Within r²SCAN, Cu7Ge in Fm-3m, cubic (remark: metallic, and in good metals electrons carry most of the heat) is found to have an electronic heat conductivity λ_e at 300 K by the Wiedemann–Franz–Lorenz law of 120 W/m-K, a bulk-to-shear modulus ratio of 3.23, a speed of longitudinal sound waves of 4.91 km s⁻¹, a shear-wave speed c_s of 2.30 km s⁻¹, an average speed of sound of 2.59 km s⁻¹, a Θ_D of 338 K and a minimum lattice thermal conductivity κ_min of 1.0 W/m-K.
Within r2SCAN+D3(BJ), sodium peroxide in C2/m, monoclinic is found to have an average high-frequency dielectric constant of 2.317 and a static refractive index n(0) averaged over directions of 1.522.
Within r²SCAN, Ag2GaBSe4 in I-4 is found to have a cell volume per atom of 22.0 Å3/atom.
Within r2SCAN+U, Sr2La3CuFe4O15 in R-3m, rhombohedral is found to have a Fe–O nearest-neighbor distance of 1.91 angstrom, a Cu–O nearest-neighbor distance of 1.96 angstrom, a La–O nearest-neighbor distance of 2.66 angstrom and a Sr–O nearest-neighbor distance of 2.74 angstrom.